compound, space group, theory, remark, result
A15 Nb3Ga, Pm-3n, DFT-r2SCAN, -, cell volume (Z = 2) 137.4 Å³
AgO₂Y, "P6₃/mmc, No. 194", LDA+U, -, unit-cell volume (Z = 2) 125.2 Å³; volume per atom 15.66 Å³
Nb3VS10, Pm, rVV10, -, unit cell volume 322.8 Å³; number of formula units Z 1
As₂Ni₂SrTi, "R3m, No. 160", vdW-DF-cx, -, conventional cell volume (hexagonal axes) 330.2 Å³; number of formula units Z 3
C₁₀H₈Cl₂N₂O₂, "Cc, No. 9", r2SCAN+rVV10, -, unit cell volume 995.5 Å³; number of atoms in the cell 96
bcc F₆Te, "Im3̄m, No. 229", HSE06+D3, doubtful: two programs disagree under rev-vdW-DF2, unit cell volume 255.7 Å³; number of formula units Z 2
C₆Hf₄NbTa, "C2/m, No. 12", r2SCAN+rVV10+SOC, -, conventional cell volume 285.9 Å³; number of formula units Z 2
Mg₂O₃Zn, "I4/mmm, No. 139", rigid-ion Morse (force field), -, cell volume V 112.4 Å³; number of atoms in the cell 12; volume per atom 9.370 Å³